Y3Ni3Sb2Te (space group Imm2) / DFT (PBE) / net moment 0.00 μB per atom
CaMgInP2 (space group R-3m) / r²SCAN+rVV10 / net moment 0.00 μB per atom
TaNiP (space group Pnma) / r2SCAN meta-GGA / net moment 0.00 μB per atom
ordered Lu2W1.5Mo1.5O12 (space group P1) / r2SCAN meta-GGA / net moment 0.00 μB per atom